monoclinic InIrSe3 (space group C2/m) by HSE06 → calculated least direct gap 0.83 eV, calculated band gap with spin-orbit coupling 0.73 eV, calculated least direct gap with spin-orbit coupling 0.82 eV
Al0.6875Ga0.3125N/Al0.875Ga0.125N on AlN(0001) by HSE06 with spin–orbit coupling → electron barrier from the first layer into the second 0.308 eV, calculated first layer's gap 4.797 eV, calculated second layer's gap 5.327 eV
eta-Mn3N2 (space group I4/mmm), V substituting for Mn (5-fold site), 16.7% V by LDA (remark: not the ground state) → density of states within about 0.4 eV of the Fermi level 0.913 states/eV per atom, spin polarisation near the Fermi level -14.36 %, net spin moment of the cell 12.97 μB, largest spin moment on one atom 2.743 μB
orthorhombic MgAu4Ga (space group Cmmm) by r²SCAN → mean Bader charge (Mg) 1.65 e, mean Bader charge (Au) -0.59 e, mean Bader charge (Ga) 0.71 e
triclinic TiSe2Cl2 (space group P-1), using the ZrSe2Cl2 cell parameters by rVV10 → calculated band gap 0.62 eV
rhombohedral SbAsTeSe2 (space group R3m) by r²SCAN+rVV10 → bulk modulus 37 GPa
cubic ordered Mg0.25Zn0.75S (space group P-43m), zinc vacancy (V_Zn) by HSE06 (remark: further charges may be stable) → transition level above valence band (+4/+3) 0.01 eV, transition level below conduction band (+4/+3) 3.56 eV, transition level above valence band (+3/+2) 0.25 eV, transition level below conduction band (+3/+2) 3.32 eV, transition level above valence band (+2/0) 0.62 eV, transition level below conduction band (+2/0) 2.95 eV
monoclinic Li2GaMnSe4 (space group P2/m), ISPIN = 1 by LDA (remark: doubtful: it includes the strain energy of another functional's geometry) → energy relative to the ferromagnetic start 801.0 meV per Mn atom
trigonal RbCu3OSe (space group P3m1) by PBEsol → volume 22.6 Å³/atom
single-layer SnO contacted by CoSi2(111) by r²SCAN+rVV10 with HSE06 band edges (remark: the sheet didn't stay whole; this method failed a lab check: a barrier's change between two contacts, against spectra) → electron barrier 1.504 eV, hole barrier 2.484 eV
tetragonal ScTaAg (space group P4/nmm) by r²SCAN → field gradient Vzz (Sc) -1.09 ×10²¹ V/m², field gradient's asymmetry (Sc) 0.00, quadrupole coupling size (Sc) 5.82 MHz, highest NQR line (Sc) 1.25 MHz, field gradient Vzz (Ta) 19.6 ×10²¹ V/m², field gradient's asymmetry (Ta) 0.00
orthorhombic Mo2Rh3Ag3 (space group Amm2) by AM05 → density of states within about 0.2 eV of the Fermi level 0.938 states/eV per atom
orthorhombic Zr2Ti4VN7 (space group Imm2) by rMS-RPBEl (remark: doubtful: it includes the strain energy of another functional's geometry) → formation energy -1.45 eV/atom
orthorhombic Y3RhIr2Zn2In (space group Amm2) by r²SCAN → field gradient Vzz (Rh) -2.50 ×10²¹ V/m², field gradient Vzz (Zn) -1.77 ×10²¹ V/m², field gradient's asymmetry (Zn) 0.31, quadrupole coupling size (Zn) 5.23 MHz, highest NQR line (Zn) 1.54 MHz
orthorhombic ordered InAs0.25P0.75 (space group Amm2), phosphorus vacancy (V_P), defect at 4d (0, 0.25, 0.62), synthesis conditions under which it forms most readily by r²SCAN+rVV10 with HSE06 band edges (remark: further charges may be stable) → formation energy with Fermi level at valence band top (charge +3) 1.39 eV, formation energy with Fermi level at valence band top (charge +2) 1.53 eV, formation energy with Fermi level at valence band top (charge +1) 1.20 eV, formation energy with Fermi level at valence band top (charge 0) 2.07 eV, formation energy with Fermi level at valence band top (charge -1) 2.75 eV, formation energy with Fermi level at valence band top (charge -2) 4.34 eV
triclinic Mg2ZnSi2 (space group P-1) by r²SCAN → colour CIELAB (L*) 80, colour CIELAB (a*) 0.00, colour CIELAB (b*) -6, colour CIELAB (C*) 6
tetragonal Cd4Te2SeS (space group I-42m), tellurium-site fluorine (F_Te) by r²SCAN+rVV10 with HSE06 band edges → zero phonon line (hole capture at charge -1) 0.87 eV, relaxation energy (hole capture at charge -1) 0.46 eV, mean phonon energy (hole capture at charge -1) 15 meV, lower bound on the Huang Rhys factor (hole capture at charge -1) 30.3, classical barrier to nonradiative capture (hole capture at charge -1) 0.09 eV, emission peak if radiative (hole capture at charge -1) 0.41 eV
Na2FeSnS4 (space group Fmm2), on the lattice of Ag2FeSnS4 by rSCAN → largest spin moment on one atom 3.272 μB
Ag2Nb2(P2O7)3 (space group P63/m) by r²SCAN → electron density of states mass 2.1 m_e, effective density of conduction states at 300 K 7.5e+19 per cm³, distance to the next conduction band 0.00 eV, hole density of states mass 33 m_e, effective density of valence states at 300 K 4.8e+21 per cm³, distance to the next valence band 0.00 eV
C16H15ClN2O (space group P-1) by r²SCAN+rVV10 shifted to the HSE06 gap → refractive index at 589 nm (at 46° from c) 1.55, refractive index at 589 nm (at 31° from a) 1.96, refractive index at 589 nm (at 44° from b) 2.69
film of hexagonal MoS2(0001) on orthorhombic RbO(013) by r²SCAN+rVV10 → work of separation 0.337 J/m², shortest distance across 3.24 Å, interface dipole 3.57 eV
tetragonal Fe2BiO (space group I41/amd), (211) surface plane by r²SCAN (remark: perhaps lowered by a distortion) → surface energy 0.42 J/m2
ZnxCd1−xS (x = 0.0625)/InP heterojunction on a (110) InP substrate by HSE06 with spin–orbit coupling → hole barrier from the first layer into the second -0.902 eV, calculated first layer's gap 2.082 eV, calculated second layer's gap 1.384 eV
HgCdTe2 (space group Pna21) by a fit to the RPA's screening (on r²SCAN's bands) → inverse range of the screening 1.13 Å⁻¹
orthorhombic Ti2IrRh3Sn2 (space group C222) by PBEsol → longitudinal speed of sound in a polycrystal 5.395 km/s, transverse speed of sound in a polycrystal 2.751 km/s, elastic Debye temperature 369.4 K
Ni3Cu (space group R-3m) by HSEsol → density of states within about 0.4 eV of the Fermi level 0.242 states/eV per atom, spin polarisation near the Fermi level -8.95 %, largest spin moment on one atom 1.032 μB
orthorhombic CaRuSiSe5 (space group Pmmn) by r²SCAN (remark: the magnetic order is undecided) → largest atomic moment 0.16 μB, magnetisation 0.01 T, size of the spin polarisation at Fermi level 16 %, lead of parallel spins over the best other order 0.0 meV per magnetic atom
orthorhombic Ba2RhPt (space group Amm2) by r²SCAN → mean interband ε2 from 800 to 2500 nm 9.8
monoclinic ZnNiScO4 (space group C2/c) by r²SCAN+U → quadrupole coupling size (Ni) 14.0 MHz, highest NQR line (Ni) 7.04 MHz, field gradient Vzz (Sc) -2.94 ×10²¹ V/m², field gradient's asymmetry (Sc) 0.15, quadrupole coupling size (Sc) 15.7 MHz, highest NQR line (Sc) 3.35 MHz
InGaNAs (space group P3m1) by PBEsol → density of states within about 0.4 eV of the Fermi level 0.101 states/eV per atom
orthorhombic CaFeOSe (space group Cmc21), T = 300 K by r²SCAN → frequency below which heat is carried (50%) 50 cm-1, frequency below which heat is carried (90%) 139 cm-1
alpha-BeCl2 (space group Ibam), Ga on Be's site, in the growth that favours it most by r²SCAN+rVV10 with HSE06 band edges → formation energy with Fermi level in mid gap 1.68 eV